DFT results

tetragonal Ba₃TiS₅ (I4/mcm), sulfur vacancy (VS), 4c (0, 0, 0) by r2SCAN+rVV10 with HSE06 band edges (remark: further charges may be stable) → double donor level (2+/1+) above Ev 1.92 eV, double donor level (2+/1+) below Ec 0.29 eV, donor level (1+/0) above Ev 2.17 eV, donor level (1+/0) below Ec 0.04 eV
orthorhombic BeSeO₃·H₂O (P2₁2₁2₁), substitutional carbon impurity at the oxygen site (CO), Wyckoff position 4a (0.21, 0.83, 0.88) by r2SCAN with HSE06 band edges → double acceptor level (1−/2−) above Ev 3.61 eV, double acceptor level (1−/2−) below Ec 2.97 eV
KAuSe (Cmcm), Au vacancy by r2SCAN+rVV10 with HSE06 band edges → donor level (1+/0) above Ev 0.36 eV, donor level (1+/0) below Ec 2.38 eV, acceptor level (0/1−) above Ev 0.53 eV, acceptor level (0/1−) below Ec 2.21 eV
GaN, nitrogen–gallium divacancy (VN–VGa) by r2SCAN → donor level (1+/0) above Ev 0.75 eV, acceptor level (0/1−) above Ev 0.80 eV, double acceptor level (1−/2−) above Ev 1.34 eV
orthorhombic SrMgF₄ (Cmc2₁), strontium self-interstitial (Srᵢ) by r2SCAN with HSE06 band edges (remark: further charges may be stable) → donor level (1+/0) above Ev 8.69 eV, donor level (1+/0) below Ec 0.43 eV
HfSe3 (P21/m), interstitial H by r2SCAN+rVV10 with HSE06 band edges → donor level (1+/0) above Ev 0.56 eV, donor level (1+/0) below Ec 0.38 eV
cubic Zn₄P₆ON₁₂ (I4̄3m), oxygen vacancy (VO) by DD-RSH-CAM (remark: further charges may be stable) → transition level (2+/0) above Ev 2.54 eV, transition level (2+/0) below Ec 3.15 eV
rhombohedral HgGa₄As₄Se (R3m), substitutional thulium impurity at the mercury site (TmHg) by r2SCAN+rVV10 with HSE06 band edges (remark: 4f levels left out) → donor level (1+/0) above Ev 0.98 eV, donor level (1+/0) below Ec 0.00 eV
hexagonal Bi₂Si₃O₉ (P6₃/m), substitutional tin impurity at the bismuth site (SnBi) by HSE06 → donor level (1+/0) above Ev 1.91 eV, donor level (1+/0) below Ec 3.17 eV, acceptor level (0/1−) above Ev 2.30 eV, acceptor level (0/1−) below Ec 2.79 eV
cubic Na₃AsS₃ (P2₁3), substitutional selenium impurity at the arsenic site (SeAs) by HSE06 → transition level (1+/1−) above Ev 1.66 eV, transition level (1+/1−) below Ec 1.78 eV
orthorhombic CaAgSb (Pnma), substitutional carbon impurity at the antimony site (CSb) by r2SCAN with HSE06 band edges → acceptor level (0/1−) above Ev 0.01 eV, acceptor level (0/1−) below Ec 0.41 eV
orthorhombic RhGeTe (Pbca), tellurium vacancy (VTe) by DD-RSH-CAM → double donor level (2+/1+) above Ev 0.19 eV, double donor level (2+/1+) below Ec 0.31 eV
cubic double perovskite Ba₂MgWO₆, barium vacancy (VBa) by HSE06 (remark: further charges may be stable) → transition level (2+/2−) above Ev 0.89 eV, transition level (2+/2−) below Ec 3.43 eV
monoclinic Nd(SO₄)(OH) (P2₁/c), neodymium vacancy (VNd) by HSE06 (remark: 4f levels left out) → acceptor level (0/1−) above Ev 2.02 eV, acceptor level (0/1−) below Ec 5.37 eV, transition level (1−/3−) above Ev 2.77 eV, transition level (1−/3−) below Ec 4.61 eV
rhombohedral KScO₂ (R3̄m), substitutional zirconium impurity at the scandium site (ZrSc) by r2SCAN with HSE06 band edges (remark: further charges may be stable) → donor level (1+/0) above Ev 4.69 eV, donor level (1+/0) below Ec 0.67 eV
monoclinic AgZnInSe₃ (Cm), substitutional fluorine impurity at the selenium site (FSe), Wyckoff position 2a (0.5, 0, 0.27) by HSE06 → donor level (1+/0) above Ev 0.94 eV, donor level (1+/0) below Ec 0.01 eV
SbO(AsO4) (P212121), As on Sb's site by r2SCAN with HSE06 band edges → donor level (1+/0) above Ev 1.09 eV, donor level (1+/0) below Ec 2.88 eV
Ba2Ge2Te5 (Pna21), As on Te's site, site 4a at 0.06 0.68 0.95 by r2SCAN+rVV10 with HSE06 band edges → acceptor level (0/1−) above Ev 0.41 eV, acceptor level (0/1−) below Ec 0.94 eV
cubic BiRhS (P2₁3), substitutional bromine impurity at the sulfur site (BrS) by DD-RSH-CAM (remark: further charges may be stable) → donor level (1+/0) above Ev 0.76 eV, donor level (1+/0) below Ec 0.00 eV
orthorhombic Zr₃O₃N₂ (Cmcm), nitrogen self-interstitial (Nᵢ) by r2SCAN with HSE06 band edges (remark: further charges may be stable) → transition level (3+/1+) above Ev 1.37 eV, transition level (3+/1+) below Ec 2.70 eV, donor level (1+/0) above Ev 1.59 eV, donor level (1+/0) below Ec 2.49 eV, acceptor level (0/1−) above Ev 1.98 eV, acceptor level (0/1−) below Ec 2.10 eV
HgZnTe2 (P-4m2), F on Te's site by HSE06 → transition level (1+/1−) above Ev 0.74 eV, transition level (1+/1−) below Ec 0.23 eV
4H-SiC (P63mc), B on Si's site next to interstitial H by r2SCAN → acceptor level (0/1−) above Ev 2.65 eV
beta-Ga₂O₃, complex of a substitutional zirconium impurity at the gallium site and a substitutional beryllium impurity at the gallium site (ZrGa–BeGa) by HSE06 → donor level (1+/0) above Ev 0.68 eV, donor level (1+/0) below Ec 3.50 eV
anorthite (CaAl2Si2O8) (P-1), O vacancy, site 2i at 0.01 0.07 0.33 by HSE06 (remark: further charges may be stable) → transition level (2+/0) above Ev 2.89 eV, transition level (2+/0) below Ec 3.84 eV